First-principles data

Q: What does r2SCAN+rVV10 give for CaYbBr4 in Cmmm?
A: The formation energy from the elements is -2.22 eV atom⁻¹.

Task: estimate the r²SCAN result for the (10-10) facet of HfS in P6_3/mmc, #194 (remark: perhaps lowered by a distortion).
Answer: surface energy per unit area 0.97 J m-2

Task: estimate the r2SCAN+rVV10 and r2SCAN result for Sr4Te3Se in P2/c, #13.
Answer: strongest infrared line wavenumber 120 cm^-1, IIR of the strongest band 241 km/mol, total IR intensity 1340 km/mol and largest ωLO among the polar modes 178 cm^-1

Q: What does r2SCAN+U+rVV10 give for MnSbF2 in R-3m, #166?
A: The VLT (10 nm film) is 48 %, the bandwidth of hyperbolic dispersion is 2.68 eV and the average interband ε₂ between 800 and 2500 nm is 0.00.

Task: estimate the r²SCAN result for WFeB4 in Immm, #71 (remark: doubtful).
Answer: compression modulus 265 GPa

Q: What does r²SCAN give for chalcopyrite CuBSe2 in I-42d, #122 (biaxially strained by -1.5% in the (100) plane)?
A: The lowest optical phonon frequency at Γ (imaginary shown as negative) is 73.95 cm^-1.

Task: estimate the r²SCAN result for ZnNiCa2 in P2_1/m, #11.
Answer: second-order elastic constant C44 19.9 GPa, second-order elastic constant C55 19.2 GPa, second-order elastic constant C66 21.2 GPa, second-order elastic constant C15 7.7 GPa, second-order elastic constant C25 1.0 GPa and second-order elastic constant C35 -5.8 GPa

Q: What does r2SCAN+rVV10 give for YNaKCl5 in C2/c, #15?
A: The electric field gradient (EFG) Vzz at potassium nuclei is -2.28 ×10²¹ V/m², the asymmetry parameter η of the K EFG tensor is 0.26, the K NQCC (absolute value) is 3.32 MHz, the highest pure quadrupole resonance frequency of potassium is 1.68 MHz, the electric field gradient (EFG) Vzz at sodium nuclei is 0.68 ×10²¹ V/m² and the asymmetry parameter η of the Na EFG tensor is 0.30.